First-principles data

crystal & space group & experiment & method & result \\
\hline
SrMgP$_3$O$_2$N$_5$ & P2$_1$/c & - & r²SCAN & shear modulus 66 GPa; Young's modulus 165 GPa \\
LaCoAl4Si2 & P4/mmm & - & r²SCAN & shear modulus 69.9 GPa; Young's modulus 172 GPa; Poisson ratio 0.23; density 4.33 g/cm³; hydrostatic bulk modulus 105 GPa; universal anisotropy index 0.04 \\
TiFeRuGe & F-43m & - & r²SCAN & shear modulus 129 GPa; Young's modulus 329 GPa; Poisson ratio 0.27; density 8.94 g/cm³; hydrostatic bulk modulus 237 GPa; universal anisotropy index 0.00 \\
BiRuSe & P21/c & - & r2SCAN+rVV10 & shear modulus 77 GPa; Young's modulus 190 GPa \\
Sr2Ag4Zn3In & P-4m2 & - & r²SCAN & shear modulus 13.9 GPa; Young's modulus 38.5 GPa; Poisson ratio 0.39; density 6.77 g/cm³; hydrostatic bulk modulus 56.2 GPa; universal anisotropy index 0.94 \\
Sr$_3$InCrO$_6$ & R-3c & - & r²SCAN & shear modulus 69 GPa; Young's modulus 174 GPa \\
Ti2GeC MAX phase & P63/mmc & density 5.68 g/cm³ (theoretical density from lattice parameters), bulk modulus 211 GPa (MAX phase) & r²SCAN & shear modulus 114 GPa; Young's modulus 279 GPa; Poisson ratio 0.22; density 5.63 g/cm³; hydrostatic bulk modulus 166 GPa; universal anisotropy index 0.04 \\
FeNi5 & C2/m & - & r²SCAN & shear modulus 99.1 GPa; Young's modulus 257 GPa; Poisson ratio 0.30; density 9.01 g/cm³; hydrostatic bulk modulus 212 GPa; universal anisotropy index 1.1 \\
Pt2CuAu & R-3m & - & r²SCAN & shear modulus 57.2 GPa; Young's modulus 157 GPa; Poisson ratio 0.38; density 18 g/cm³; hydrostatic bulk modulus 210 GPa; universal anisotropy index 1.4 \\
L12 HfRh$_3$ & - & - & r²SCAN & shear modulus 126 GPa; Young's modulus 321 GPa; Poisson ratio 0.28; density 13.5 g/cm³; hydrostatic bulk modulus 240 GPa; universal anisotropy index 0.47 \\
LaCoC$_2$ & Cc & - & r²SCAN & shear modulus 75.2 GPa; Young's modulus 195 GPa; Poisson ratio 0.29; density 6.82 g/cm³; hydrostatic bulk modulus 157 GPa; universal anisotropy index 0.37 \\
Ag2TeSe2 & C2/m & - & r2SCAN+rVV10 & shear modulus 10.4 GPa; Young's modulus 29.6 GPa; Poisson ratio 0.42; density 6.95 g/cm³; hydrostatic bulk modulus 58.4 GPa; universal anisotropy index 8.7 \\
Hf$_2$Ni$_2$Sn & P4/mbm & - & r²SCAN & shear modulus 74.3 GPa; Young's modulus 192 GPa; Poisson ratio 0.29; density 11.8 g/cm³; hydrostatic bulk modulus 154 GPa; universal anisotropy index 0.23 \\
ZrAsO$_4$ & Cm & - & r²SCAN & shear modulus 41.3 GPa; Young's modulus 104 GPa; Poisson ratio 0.26; density 4.28 g/cm³; hydrostatic bulk modulus 63.7 GPa; universal anisotropy index 1.5 \\
ZrTa2P & Cmcm & - & r²SCAN & shear modulus 106 GPa; Young's modulus 268 GPa; Poisson ratio 0.26; density 11.5 g/cm³; hydrostatic bulk modulus 190 GPa; universal anisotropy index 0.11 \\
Ac2MoO5 & Pnma & - & r²SCAN & shear modulus 38 GPa; Young's modulus 100 GPa \\
LiAgSb$_2$Se$_4$ & P2$_1$/m & - & r²SCAN & shear modulus 11 GPa; Young's modulus 30 GPa \\
Th$_2$O(PO$_4$)$_2$ & Cmce & - & r²SCAN & shear modulus 36.3 GPa; Young's modulus 99.8 GPa; Poisson ratio 0.37; density 5.15 g/cm³; hydrostatic bulk modulus 131 GPa; universal anisotropy index 1.7 \\
Ni$_4$Pd$_{13}$Sn$_3$ & Imma & - & r²SCAN & shear modulus 56 GPa; Young's modulus 150 GPa \\
MgZnAl$_2$As$_2$Te$_2$ & Pmc2$_1$ & - & r²SCAN & shear modulus 27 GPa; Young's modulus 70 GPa \\
Sr$_2$ZrPt$_4$Ga$_3$ & P-4m2 & - & r²SCAN & shear modulus 20.9 GPa; Young's modulus 58.4 GPa; Poisson ratio 0.40; density 10.2 g/cm³; hydrostatic bulk modulus 85.6 GPa; universal anisotropy index 3.4 \\
BaBiNbO6 & P-31c & - & r²SCAN & shear modulus 31.2 GPa; Young's modulus 82.9 GPa; Poisson ratio 0.33; density 5.94 g/cm³; hydrostatic bulk modulus 71.3 GPa; universal anisotropy index 1.7 \\
HfTiAs$_2$ & P6$_3$mc & - & r²SCAN & shear modulus 77.6 GPa; Young's modulus 194 GPa; Poisson ratio 0.25; density 8.42 g/cm³; hydrostatic bulk modulus 128 GPa; universal anisotropy index 0.69 \\
TiCu$_2$ & Cmcm & - & r²SCAN & shear modulus 54.2 GPa; Young's modulus 145 GPa; Poisson ratio 0.34; density 7.39 g/cm³; hydrostatic bulk modulus 151 GPa; universal anisotropy index 1.5 \\